crystal & space group & functional & imaginary part of the interband dielectric function at 0.5 eV & imaginary part of the interband dielectric function at 0.75 eV & imaginary part of the interband dielectric function at 1 eV & imaginary part of the interband dielectric function at 1.25 eV & imaginary part of the interband dielectric function at 1.5 eV & imaginary part of the interband dielectric function at 2 eV \\
\hline
Fe3Co2Ni3 & Immm & r2SCAN & 51 & 31 & 23 & 22 & 25 & 24 \\